Computed values

With r2SCAN+U, we obtain for the Va_V⁰ defect in SrV₃O₇ (Pmmn) (2b site (0.25, 0.75, 0.41), under V-rich conditions) a formation energy of 6.39 eV.